According to r2SCAN with HSE06 band edges, Cu vacancy in Cu2ZnSnS4 (I-4) (site 2c at 0 0.5 0.25) has an acceptor level (0/-1) above E_v of 0.06 eV and an acceptor level (0/-1) below E_c of 1.25 eV.
At the hybrid DFT (HSE06) level, Cl_S in Ba2S4Ti (Pnma, orthorhombic) (site 4c at 0.02 0.25 0.91) (remark: further charges may be stable) shows a donor level (+1/0) above E_v of 2.26 eV and a donor level (+1/0) below E_c of 0.70 eV.
According to PBE0, B on Si's site next to F on O's site in α-quartz SiO2 (P3221) (remark: B_Si–F_O(-2) has rearranged away from the named sites) has a transition level (0/-2) above E_v of 7.64 eV.
At the DD-RSH-CAM level, V_Ag in Ag2CaSe4Si (I222, orthorhombic) shows an acceptor level (0/-1) above E_v of 0.02 eV and an acceptor level (0/-1) below E_c of 1.21 eV.
At the r2SCAN with HSE06 band edges level, F on O's site in AlSiO3 (P-31m) shows a donor level (+1/0) above E_v of 4.26 eV, a donor level (+1/0) below E_c of 2.55 eV, an acceptor level (0/-1) above E_v of 4.97 eV and an acceptor level (0/-1) below E_c of 1.84 eV.
At the r2SCAN with HSE06 band edges level, Co_Mg in CuGaMg2S4 (I-42m, tetragonal) (remark: further charges may be stable) shows an acceptor level (0/-1) above E_v of 2.49 eV and an acceptor level (0/-1) below E_c of 0.47 eV.
At the hybrid DFT (HSE06) level, F on Se's site in SrCa2Se3 (P-3m1) (site 2d at 1/3 2/3 0.82) shows a donor level (+1/0) above E_v of 2.92 eV and a donor level (+1/0) below E_c of 0.05 eV.
At the r2SCAN with HSE06 band edges level, Ba_i in BaO9Te4 (C2/c, monoclinic) (remark: further charges may be stable) shows a double donor level (+2/+1) above E_v of 2.54 eV and a double donor level (+2/+1) below E_c of 1.75 eV.
At the DFT (r2SCAN) level, Nb_Hf in Hf18.18Si18.18N18.18O45.45 glass (mean over sites) (remark: the same calculation in HSE06 failed its lab check in oxides; a learned potential made the glass) shows a donor level (+1/0) above E_v of 2.30 eV and an acceptor level (0/-1) above E_v of 2.95 eV.
At the hybrid DFT (HSE06) level, Zr_Y in CaCuSe2TeY (Cmcm, orthorhombic) (remark: further charges may be stable) shows a donor level (+1/0) above E_v of 1.02 eV and a donor level (+1/0) below E_c of 0.45 eV.
According to DD-RSH-CAM, H_i in O8SiZr3 (I-42m, tetragonal) has a transition level (+1/-1) above E_v of 4.97 eV and a transition level (+1/-1) below E_c of 1.77 eV.
At the hybrid DFT (HSE06) level, Si on Ga's site in GaAl7O12 (R-3) shows a transition level (+1/-1) above E_v of 6.54 eV and a transition level (+1/-1) below E_c of 0.91 eV.
According to r2SCAN with HSE06 band edges, Ge_B in beta-boron trioxide (Cmc21, orthorhombic) (remark: further charges may be stable) has a transition level (+1/-1) above E_v of 4.95 eV and a transition level (+1/-1) below E_c of 5.69 eV.
At the r2SCAN with HSE06 band edges level, N_S in olivine-type Mg2S4Si (site 4c at 0.07 0.25 0.74) (remark: further charges may be stable) shows an acceptor level (0/-1) above E_v of 0.94 eV and an acceptor level (0/-1) below E_c of 3.08 eV.
According to DD-RSH-CAM, V_Cu in CuLa3S7Si (P63, hexagonal) (remark: further charges may be stable) has a donor level (+1/0) above E_v of 0.22 eV, a donor level (+1/0) below E_c of 2.84 eV, an acceptor level (0/-1) above E_v of 1.16 eV and an acceptor level (0/-1) below E_c of 1.89 eV.
At the PBE0 level, Al_Sc–Mg_Sc in C-type scandia shows an acceptor level (0/-1) above E_v of 1.33 eV.
At the hybrid DFT (HSE06) level, Ga_Ge in K2GeF6 (potassium fluorogermanate) (P-3m1, trigonal) (remark: further charges may be stable) shows an acceptor level (0/-1) above E_v of 1.90 eV and an acceptor level (0/-1) below E_c of 6.84 eV.
At the hybrid DFT (HSE06) level, W vacancy in Lu2WO6 (P212121) shows a transition level (+1/-1) above E_v of 1.91 eV, a transition level (+1/-1) below E_c of 3.06 eV, a transition level (-3/-4) above E_v of 2.77 eV, a transition level (-3/-4) below E_c of 2.20 eV, a transition level (-4/-6) above E_v of 3.48 eV and a transition level (-4/-6) below E_c of 1.48 eV.
According to PBE0, N_O in hexagonal lanthana (P-3m1, trigonal) (remark: N_O(+4) may not be converged; the host may rearrange around N_O(+2)) has a transition level (+4/+2) above E_v of 2.04 eV.
At the DFT (r2SCAN) level, Cl_O in Al25Si12.5O62.5 glass (mean over sites) (remark: the same calculation in HSE06 failed its lab check; a learned potential made the glass) shows a donor level (+1/0) above E_v of 3.83 eV, an acceptor level (0/-1) above E_v of 3.26 eV and a transition level (+1/-1) above E_v of 3.54 eV.
At the r2SCAN with HSE06 band edges level, N_O in orthorhombic arsenic(V) oxide (site 4a at 0.21 0.22 0.25) shows a donor level (+1/0) above E_v of 0.22 eV, a donor level (+1/0) below E_c of 3.54 eV, an acceptor level (0/-1) above E_v of 2.41 eV and an acceptor level (0/-1) below E_c of 1.36 eV.
At the hybrid DFT (HSE06) level, N_Si in chalcopyrite beryllium silicon nitride (I-42d, tetragonal) shows a donor level (+1/0) above E_v of 2.97 eV, a donor level (+1/0) below E_c of 1.90 eV, an acceptor level (0/-1) above E_v of 3.61 eV and an acceptor level (0/-1) below E_c of 1.25 eV.
At the hybrid DFT (HSE06) level, H_i in CdGaSSb (R3m, rhombohedral) shows a transition level (+1/-1) above E_v of 0.76 eV and a transition level (+1/-1) below E_c of 0.15 eV.
At the hybrid DFT (HSE06) level, N_Se in BaHgSe2 (Pmc21, orthorhombic) (site 2b at 0.5 0.02 0.28) shows a double donor level (+2/+1) above E_v of 0.39 eV, a double donor level (+2/+1) below E_c of 1.17 eV, a transition level (+1/-1) above E_v of 0.89 eV and a transition level (+1/-1) below E_c of 0.67 eV.
According to hybrid DFT (HSE06), H_i in AsS2 (P21, monoclinic) (remark: further charges may be stable) has a transition level (+1/-1) above E_v of 1.42 eV and a transition level (+1/-1) below E_c of 0.64 eV.
At the r2SCAN+rVV10 with HSE06 band edges level, O_Cl in Cl3NbSe (P2/c, monoclinic) (site 4g at 0.25 0.05 0.8) shows a donor level (+1/0) above E_v of 0.21 eV, a donor level (+1/0) below E_c of 1.60 eV, an acceptor level (0/-1) above E_v of 1.17 eV and an acceptor level (0/-1) below E_c of 0.65 eV.
At the hybrid DFT (HSE06) level, Cl_S in Ca2P2S6 (P21/c, monoclinic) (site 4e at 0.08 0.19 0.93) shows a transition level (+1/-1) above E_v of 2.10 eV and a transition level (+1/-1) below E_c of 2.13 eV.
According to r2SCAN with HSE06 band edges, Tm_Mg in Mg3S2Se (Immm, orthorhombic) (site 4i at 0 0 0.33) (remark: further charges may be stable; 4f levels left out) has a donor level (+1/0) above E_v of 3.20 eV and a donor level (+1/0) below E_c of 0.02 eV.
According to DFT (r2SCAN), Si on O's site in amorphous La2Si2O7 (mean over sites) (remark: the same calculation in HSE06 failed its lab check; a learned potential made the glass) has a double donor level (+2/+1) above E_v of 3.19 eV, a donor level (+1/0) above E_v of 2.79 eV, an acceptor level (0/-1) above E_v of 3.94 eV, a double acceptor level (-1/-2) above E_v of 3.51 eV, a transition level (+2/0) above E_v of 2.99 eV and a transition level (0/-2) above E_v of 3.73 eV.
According to DFT (r2SCAN), Ag_Zn–V_Zn in sphalerite (zinc sulphide) (remark: Ag_Zn–v_Zn(+1) can rearrange into a lower defect; the host may rearrange around Ag_Zn–v_Zn(+1); the host may rearrange around Ag_Zn–v_Zn(0); Ag_Zn–v_Zn can rearrange into a lower defect) has a donor level (+1/0) above E_v of -0.04 eV.
According to hybrid DFT (HSE06), H_i in tetragonal calcium tungsten oxide has a donor level (+1/0) above E_v of 4.17 eV, a donor level (+1/0) below E_c of 1.52 eV, an acceptor level (0/-1) above E_v of 4.38 eV and an acceptor level (0/-1) below E_c of 1.31 eV.
According to DD-RSH-CAM, O vacancy in Ba2CaC6O6N6 (R-3) (remark: further charges may be stable) has a double donor level (+2/+1) above E_v of 1.51 eV, a double donor level (+2/+1) below E_c of 6.31 eV, a donor level (+1/0) above E_v of 3.30 eV, a donor level (+1/0) below E_c of 4.51 eV, an acceptor level (0/-1) above E_v of 6.64 eV and an acceptor level (0/-1) below E_c of 1.17 eV.